Calculated properties

| Compound | Symmetry | Method | Result |
|---|---|---|---|
| Ag9Au | P4/mmm, no. 123 | GFN1-xTB (tight binding) | volume of the conventional unit cell 189.9 Å³; number of formula units Z 1; volume per atom 18.99 Å³ |
| CuLiPt | Imma, no. 74 | PBE | volume of the conventional unit cell (Z = 4) 182.9 Å³ |
| AsIn5NP3 | Imm2, no. 44 | PBEsol | volume of the conventional unit cell 471.1 Å³; number of atoms in the cell 20 |
| MnGeO3 | Pmma | r2SCAN+U | volume of the conventional unit cell 102.9 Å³; number of atoms in the cell 10 |
| NiSi | Pmmn, no. 59 | PBE | volume of the conventional unit cell 46.79 Å³; number of formula units Z 2 |
| Al3P2Sb | P3m1, no. 156 | LDA | volume of the conventional unit cell (6 atoms) 135.5 Å³; volume per atom 22.59 Å³ |
| AgCl6Cs2Sb | P4/mmm, no. 123 | r2SCAN+rVV10 | volume of the conventional unit cell (Z = 1) 300.5 Å³ |
| CdMoTa2 | Fm-3m, no. 225 | PET-MAD-S 1.6 (machine-learned potential) | volume of the conventional unit cell 281.9 Å³; number of formula units Z 4 |
| Fe3Ta | Fm-3m, no. 225 | r2SCAN | volume of the conventional unit cell (Z = 4) 206.9 Å³ |
| AlIn2Pd5 | Pbam, no. 55 | r2SCAN | volume of the conventional unit cell (16 atoms) 254.7 Å³; volume per atom 15.92 Å³ |
| Au2CuPt | Cmmm, no. 65 | LDA | volume of the conventional unit cell (Z = 2) 119.5 Å³ |
| CsLi2N12Na | C2, no. 5 | r2SCAN | volume of the conventional unit cell 522.9 Å³; number of formula units Z 2; volume per atom 16.34 Å³ |
| rhombohedral AlF3 | - | PBEsol+D3(BJ) | volume of the conventional unit cell (hexagonal axes, 24 atoms) 243.5 Å³ |
| Ag4SnTe4 | I-42m | PET-OMat-S (machine-learned potential) | volume of the conventional unit cell 553.7 Å³; number of formula units Z 2; volume per atom 30.76 Å³ |
| Cl5NaPt | C2/c, no. 15 | r2SCAN+rVV10 | volume of the conventional unit cell 651.8 Å³; number of atoms in the cell 28 |
| Fe2H7La | Pmma, no. 51 | r2SCAN | volume of the conventional unit cell (20 atoms) 160.4 Å³; volume per atom 8.020 Å³ |